We ran r2SCAN meta-GGA on NaTaS$_{3}$ (space group C2/c) and found that its density of states effective mass for electrons is 5.5 m0, its N$_{C}$ (300 K) is 3.2e+20 cm⁻³, its energy offset of the second conduction band from the first is 0.00 eV, its hole effective mass is 1.2 m0, its density-of-states mass m$_{d}$* for holes is 4.8 m0 and its effective density of states in the valence band at 300 K is 2.6e+20 cm⁻³.
When S$_{2}$O$_{6}$I$_{2}$F$_{2}$ (space group P2$_{1}$2$_{1}$2$_{1}$) is calculated with r²SCAN+rVV10, the density of states effective mass for electrons is 7.5 m0, the N$_{C}$ (300 K) is 5.1e+20 cm⁻³, the energy offset of the second conduction band from the first is 0.00 eV, the hole effective mass is 12 m0, the density-of-states mass m$_{d}$* for holes is 12 m0 and the effective density of states in the valence band at 300 K is 1.1e+21 cm⁻³.
We ran r2SCAN meta-GGA on Cu$_{2}$BeBr$_{4}$ (space group I$\bar{4}$2m) and found that its density of states effective mass for electrons is 0.29 m0, its N$_{C}$ (300 K) is 3.9e+18 cm⁻³, its energy offset of the second conduction band from the first is 1.52 eV, its hole effective mass is 2.4 m0, its density-of-states mass m$_{d}$* for holes is 3.6 m0 and its effective density of states in the valence band at 300 K is 1.7e+20 cm⁻³.
When MgPtAu$_{2}$O$_{4}$ (space group P2/m) is calculated with r2SCAN meta-GGA, the density of states effective mass for electrons is 1.3 m0, the N$_{C}$ (300 K) is 3.9e+19 cm⁻³, the energy offset of the second conduction band from the first is 1.40 eV, the hole effective mass is 0.40 m0, the density-of-states mass m$_{d}$* for holes is 0.53 m0 and the effective density of states in the valence band at 300 K is 9.7e+18 cm⁻³.
When C9H6O8Pb2 (space group P-1) is calculated with r²SCAN+rVV10, the density of states effective mass for electrons is 4.3 m0, the N$_{C}$ (300 K) is 2.3e+20 cm⁻³, the energy offset of the second conduction band from the first is 0.07 eV, the hole effective mass is 6.1 m0, the density-of-states mass m$_{d}$* for holes is 9.5 m0 and the effective density of states in the valence band at 300 K is 7.4e+20 cm⁻³.
When silver indium telluride (space group Pna2$_{1}$) is calculated with r²SCAN+rVV10, the density of states effective mass for electrons is 0.075 m0, the N$_{C}$ (300 K) is 5.2e+17 cm⁻³, the energy offset of the second conduction band from the first is 0.56 eV, the hole effective mass is 0.65 m0, the density-of-states mass m$_{d}$* for holes is 0.78 m0 and the effective density of states in the valence band at 300 K is 1.7e+19 cm⁻³.
When rhombohedral BTO is calculated with r2SCAN meta-GGA, the density of states effective mass for electrons is 4.0 m0, the N$_{C}$ (300 K) is 2e+20 cm⁻³, the energy offset of the second conduction band from the first is 0.00 eV, the hole effective mass is 2.1 m0, the density-of-states mass m$_{d}$* for holes is 5.3 m0 and the effective density of states in the valence band at 300 K is 3e+20 cm⁻³.
When V$_{2}$AtBr$_{5}$ (space group C2) is calculated with r²SCAN+U+rVV10, the density of states effective mass for electrons is 10 m0, the N$_{C}$ (300 K) is 8e+20 cm⁻³, the energy distance to the next-lowest conduction band with the same spin orientation is 0.00 eV, the hole effective mass is 3.7 m0, the density-of-states mass m$_{d}$* for holes is 5.5 m0 and the effective density of states in the valence band at 300 K is 3.3e+20 cm⁻³.
When LiAl(CN$_{2}$)$_{2}$ (space group Pbcn) is calculated with r2SCAN meta-GGA, the density of states effective mass for electrons is 1.8 m0, the N$_{C}$ (300 K) is 6e+19 cm⁻³, the energy offset of the second conduction band from the first is 0.00 eV, the hole effective mass is 2.4 m0, the density-of-states mass m$_{d}$* for holes is 5.1 m0 and the effective density of states in the valence band at 300 K is 2.9e+20 cm⁻³.
When KCa$_{3}$SbO$_{6}$ (space group R$\bar{3}$c) is calculated with r2SCAN meta-GGA, the density of states effective mass for electrons is 0.43 m0, the N$_{C}$ (300 K) is 7e+18 cm⁻³, the energy offset of the second conduction band from the first is 1.36 eV, the hole effective mass is 4.1 m0, the density-of-states mass m$_{d}$* for holes is 6.6 m0 and the effective density of states in the valence band at 300 K is 4.2e+20 cm⁻³.
We ran r²SCAN+rVV10 on Cs2KNpCl6 (space group R-3m) and found that its density of states effective mass for electrons is 19 m0, its N$_{C}$ (300 K) is 2.1e+21 cm⁻³, its energy distance to the next-lowest conduction band with the same spin orientation is 0.13 eV, its energy separation to the opposite-spin conduction band minimum is 0.74 eV, its density-of-states mass m$_{d}$* for holes is 11 m0 and its effective density of states in the valence band at 300 K is 9.4e+20 cm⁻³.
When NdAsO4 (space group I41/a) is calculated with r2SCAN meta-GGA, the density of states effective mass for electrons is 0.88 m0, the N$_{C}$ (300 K) is 2.1e+19 cm⁻³, the energy offset of the second conduction band from the first is 0.96 eV, the hole effective mass is 5.0 m0, the density-of-states mass m$_{d}$* for holes is 9.5 m0 and the effective density of states in the valence band at 300 K is 7.3e+20 cm⁻³.
When C$_{12}$H$_{9}$Br$_{3}$N$_{2}$Zn (space group P$\bar{1}$) is calculated with r²SCAN+rVV10, the density of states effective mass for electrons is 4.4 m0, the N$_{C}$ (300 K) is 2.4e+20 cm⁻³, the energy offset of the second conduction band from the first is 0.06 eV, the hole effective mass is 7.1 m0, the density-of-states mass m$_{d}$* for holes is 5.8 m0 and the effective density of states in the valence band at 300 K is 3.5e+20 cm⁻³.
When Ba$_{3}$Fe$_{2}$O$_{6}$ (space group I4/mmm) is calculated with r²SCAN+U, the density of states effective mass for electrons is 1.2 m0, the N$_{C}$ (300 K) is 3.1e+19 cm⁻³, the energy distance to the next-lowest conduction band with the same spin orientation is 0.57 eV, the hole effective mass is 1.4 m0, the density-of-states mass m$_{d}$* for holes is 6.6 m0 and the effective density of states in the valence band at 300 K is 4.3e+20 cm⁻³.
When LiScGe$_{2}$O$_{6}$ (space group P2$_{1}$/c) is calculated with r2SCAN meta-GGA, the density of states effective mass for electrons is 0.53 m0, the N$_{C}$ (300 K) is 9.8e+18 cm⁻³, the energy offset of the second conduction band from the first is 0.79 eV, the hole effective mass is 7.0 m0, the density-of-states mass m$_{d}$* for holes is 8.7 m0 and the effective density of states in the valence band at 300 K is 6.4e+20 cm⁻³.
When GeIrS (space group P21/c) is calculated with r2SCAN meta-GGA, the density of states effective mass for electrons is 2.6 m0, the N$_{C}$ (300 K) is 1.1e+20 cm⁻³, the energy offset of the second conduction band from the first is 0.00 eV, the hole effective mass is 0.46 m0, the density-of-states mass m$_{d}$* for holes is 0.52 m0 and the effective density of states in the valence band at 300 K is 9.5e+18 cm⁻³.
When C$_{38}$H$_{32}$O$_{4}$Si$_{4}$ (space group P$\bar{1}$) is calculated with r²SCAN+rVV10, the density of states effective mass for electrons is 1.9 m0, the N$_{C}$ (300 K) is 6.5e+19 cm⁻³, the energy offset of the second conduction band from the first is 0.29 eV, the hole effective mass is 6.0 m0, the density-of-states mass m$_{d}$* for holes is 5.8 m0 and the effective density of states in the valence band at 300 K is 3.5e+20 cm⁻³.
We ran r2SCAN meta-GGA on CsBC$_{3}$ClF$_{9}$ (space group P2$_{1}$3) and found that its density of states effective mass for electrons is 5.4 m0, its N$_{C}$ (300 K) is 3.1e+20 cm⁻³, its energy offset of the second conduction band from the first is 0.00 eV and its energy separation ΔE to the next valence band is 0.00 eV.
We ran r2SCAN meta-GGA on Cs$_{3}$Ga$_{4}$Al$_{5}$ (space group I$\bar{4}$m2) and found that its density of states effective mass for electrons is 0.40 m0, its N$_{C}$ (300 K) is 6.4e+18 cm⁻³, its energy offset of the second conduction band from the first is 1.22 eV, its hole effective mass is 0.34 m0, its density-of-states mass m$_{d}$* for holes is 1.3 m0 and its effective density of states in the valence band at 300 K is 3.9e+19 cm⁻³.
When BaMnO$_{2}$Se (space group Cmcm) is calculated with r2SCAN meta-GGA, the density of states effective mass for electrons is 4.4 m0, the N$_{C}$ (300 K) is 2.3e+20 cm⁻³, the energy distance to the next-lowest conduction band with the same spin orientation is 0.15 eV, the hole effective mass is 1.7 m0, the density-of-states mass m$_{d}$* for holes is 3.1 m0 and the effective density of states in the valence band at 300 K is 1.4e+20 cm⁻³.
We ran r2SCAN meta-GGA on KBC$_{4}$O$_{8}$ (space group Cmcm) and found that its density of states effective mass for electrons is 11 m0, its N$_{C}$ (300 K) is 9.1e+20 cm⁻³, its energy offset of the second conduction band from the first is 0.00 eV, its hole effective mass is 10 m0, its density-of-states mass m$_{d}$* for holes is 15 m0 and its effective density of states in the valence band at 300 K is 1.5e+21 cm⁻³.
We ran r2SCAN meta-GGA on K$_{4}$InPu$_{3}$O$_{12}$ (space group I4/mmm) and found that its density of states effective mass for electrons is 12 m0, its N$_{C}$ (300 K) is 1.1e+21 cm⁻³, its energy distance to the next-lowest conduction band with the same spin orientation is 0.00 eV, its hole effective mass is 4.3 m0, its density-of-states mass m$_{d}$* for holes is 4.7 m0 and its effective density of states in the valence band at 300 K is 2.5e+20 cm⁻³.
When Sr$_{2}$CuF$_{8}$ (space group P$\bar{1}$) is calculated with r2SCAN meta-GGA, the density of states effective mass for electrons is 12 m0, the N$_{C}$ (300 K) is 1.1e+21 cm⁻³, the energy distance to the next-lowest conduction band with the same spin orientation is 0.10 eV, the energy separation to the opposite-spin conduction band minimum is 0.02 eV, the hole effective mass is 3.9 m0 and the density-of-states mass m$_{d}$* for holes is 7.5 m0.
When Bi$_{10}$Mo$_{3}$O$_{24}$ (space group C2) is calculated with r2SCAN meta-GGA, the density of states effective mass for electrons is 4.3 m0, the N$_{C}$ (300 K) is 2.3e+20 cm⁻³, the energy offset of the second conduction band from the first is 0.00 eV, the hole effective mass is 9.2 m0, the density-of-states mass m$_{d}$* for holes is 11 m0 and the effective density of states in the valence band at 300 K is 9.1e+20 cm⁻³.
We ran r2SCAN meta-GGA on CaCu2Si8O20 (space group P-421c) and found that its density of states effective mass for electrons is 27 m0, its N$_{C}$ (300 K) is 3.5e+21 cm⁻³, its energy offset of the second conduction band from the first is 0.00 eV, its hole effective mass is 17 m0, its density-of-states mass m$_{d}$* for holes is 17 m0 and its effective density of states in the valence band at 300 K is 1.7e+21 cm⁻³.
When calcium zirconate (space group P4/mbm) is calculated with r2SCAN meta-GGA, the density of states effective mass for electrons is 1.1 m0, the N$_{C}$ (300 K) is 3e+19 cm⁻³, the energy offset of the second conduction band from the first is 0.00 eV, the hole effective mass is 1.3 m0, the density-of-states mass m$_{d}$* for holes is 3.5 m0 and the effective density of states in the valence band at 300 K is 1.6e+20 cm⁻³.
We ran r2SCAN meta-GGA on Ba$_{2}$Cu$_{2}$P$_{2}$Te$_{2}$O$_{13}$ (space group C2/c) and found that its density of states effective mass for electrons is 3.0 m0, its N$_{C}$ (300 K) is 1.3e+20 cm⁻³, its energy distance to the next-lowest conduction band with the same spin orientation is 0.01 eV, its energy separation to the opposite-spin conduction band minimum is 0.12 eV, its hole effective mass is 5.2 m0 and its density-of-states mass m$_{d}$* for holes is 7.2 m0.
When NaSn2MoF8 (space group P-1) is calculated with r²SCAN+U, the density of states effective mass for electrons is 0.57 m0, the N$_{C}$ (300 K) is 1.1e+19 cm⁻³, the energy distance to the next-lowest conduction band with the same spin orientation is 1.04 eV, the energy separation to the opposite-spin conduction band minimum is 0.21 eV, the hole effective mass is 3.7 m0 and the density-of-states mass m$_{d}$* for holes is 3.0 m0.
When GdSc(BO3)2 (space group R-3) is calculated with r2SCAN meta-GGA, the density of states effective mass for electrons is 38 m0, the N$_{C}$ (300 K) is 5.9e+21 cm⁻³, the energy distance to the next-lowest conduction band with the same spin orientation is 0.00 eV, the energy separation to the opposite-spin conduction band minimum is 0.42 eV, the hole effective mass is 1.7 m0 and the density-of-states mass m$_{d}$* for holes is 2.3 m0.
When KCuGaF6 (space group P21/c) is calculated with r2SCAN meta-GGA, the density of states effective mass for electrons is 11 m0, the N$_{C}$ (300 K) is 9.1e+20 cm⁻³, the energy distance to the next-lowest conduction band with the same spin orientation is 0.00 eV, the hole effective mass is 48 m0, the density-of-states mass m$_{d}$* for holes is 17 m0 and the effective density of states in the valence band at 300 K is 1.8e+21 cm⁻³.
We ran r2SCAN meta-GGA on InF3 (space group Im-3) and found that its density of states effective mass for electrons is 0.50 m0, its N$_{C}$ (300 K) is 8.8e+18 cm⁻³, its energy offset of the second conduction band from the first is 4.15 eV, its hole effective mass is 3.6 m0, its density-of-states mass m$_{d}$* for holes is 15 m0 and its effective density of states in the valence band at 300 K is 1.5e+21 cm⁻³.
When K$_{2}$CeNpTe$_{4}$ (space group P2/m) is calculated with r²SCAN+rVV10, the density of states effective mass for electrons is 14 m0, the N$_{C}$ (300 K) is 1.3e+21 cm⁻³, the energy distance to the next-lowest conduction band with the same spin orientation is 0.00 eV, the density-of-states mass m$_{d}$* for holes is 25 m0, the effective density of states in the valence band at 300 K is 3e+21 cm⁻³ and the spacing between the uppermost valence band and the next one of like spin is 0.25 eV.